Task: estimate the r2SCAN result for ZnCo2Nb2Ti5 (space group No. 127).
Answer: magnetization M 0.00 μB per atom

Q: What does r2SCAN give for the (100) surface of Ba3V4O13 (space group C2/c)?
A: The adsorption energy E_ads of H2O on a surface metal or metalloid cation is -0.84 eV, the adsorption energy E_ads of NH3 on a surface metal or metalloid cation is -0.59 eV and the ΔΔE_ads(H2O − NH3) at a metal/metalloid ion site is -0.25 eV.

Task: estimate the r2SCAN result for SnGaCuNiLa (space group No. 129).
Answer: EFG V_zz (Ga) 0.81 ×10²¹ V/m², Ga-site field-gradient asymmetry parameter 0.00, magnitude of C_Q(Ga) 3.33 MHz, highest nuclear quadrupole resonance frequency of gallium 1.67 MHz, EFG V_zz (Sn) 2.88 ×10²¹ V/m² and Sn-site field-gradient asymmetry parameter 0.00

Task: estimate the r2SCAN result for CrMnRuSi (space group F-43m).
Answer: dip position in the reflection spectrum 480 nm and dip reflectance 45 %

Task: estimate the r2SCAN with HSE06 band edges result for H at an interstitial site in columbite-type V2MgO6 (space group No. 60).
Answer: free-to-bound emission linewidth at 300 K (hole capture in charge state 0) 0.66 eV

Task: estimate the r2SCAN+D3(BJ) result for an Al-on-Ga substitution in GaTi2C (space group No. 160) (25% Al substitution).
Answer: density of states N(E) averaged over approximately E_F ± 0.4 eV 0.372 states/eV per atom

Task: estimate the r2SCAN+rVV10 result for the face-centered cubic Al(111)/rhombohedral Bi2Se3(0001) interface.
Answer: shortest nearest-neighbor distance across the interface 2.75 Å and interface dipole potential step ΔV -0.65 eV

Q: What does r2SCAN with spin–orbit coupling give for negative charge carriers (e⁻) in MoLa6O12 (space group No. 148) (remark: The electrons are so heavy that they may hop rather than move in bands, which the calculation assumes)?
A: The maximum S²σ/τ at 300 K is 3.1 ×10¹⁰ W/(m K² s), the maximum S²σ/τ at 600 K is 2.2 ×10¹⁰ W/(m K² s) and the maximum S²σ/τ at 900 K is 1.8 ×10¹⁰ W/(m K² s).

Q: What does HSE06 give for AgMgGaTe3 (space group Cm)?
A: The theoretical smallest direct gap is 1.09 eV.

Task: estimate the PBEsol result for Ag2B (space group No. 58).
Answer: density of states N(E) averaged over approximately E_F ± 0.2 eV 0.422 states/eV per atom

Task: estimate the r2SCAN with spin–orbit coupling result for SnK2Cl4 (space group No. 65).
Answer: spin-splitting energy ΔE (VB) 0.00 meV, VB spin-splitting coefficient α 0.00 eV Å, CB spin splitting 0.00 meV and k-linear conduction-band spin-splitting coefficient 0.00 eV Å

Task: estimate the r2SCAN result for ZrCrAgS4 (space group No. 74).
Answer: theoretical E_g 0.88 eV

Task: estimate the r2SCAN result for Ir2CaSrSi2 (space group No. 99).
Answer: C11 195 GPa, C12 64.4 GPa, C13 25.7 GPa, C33 25.0 GPa, C44 36.4 GPa and C66 99.2 GPa

Task: estimate the r2SCAN+rVV10 result for K3GdAs2S8 (space group C2/c).
Answer: K root mean square displacement (1D RMSD) at 298 K 0.222 Å, Gd root mean square displacement (1D RMSD) at 298 K 0.119 Å, As root mean square displacement (1D RMSD) at 298 K 0.125 Å and S root mean square displacement (1D RMSD) at 298 K 0.148 Å

Q: What does r2SCAN+rVV10 shifted to the HSE06 gap give for AlTe (space group C2/m)?
A: The theoretical absorption onset energy minus bandgap is 0.36 eV, the photon energy hν at the 10 per micron onset of direct absorption is 3.08 eV, the direct optical absorption coefficient α at λ = 589 nm is 0.00 per μm and the ideal solar cell efficiency for a 0.5 μm thick absorber with direct absorption only is 10.6 %.

Task: estimate the r2SCAN+rVV10 result for Ag3CuBa2Sb4 (space group No. 115).
Answer: theoretical E_g^SOC 0.00 eV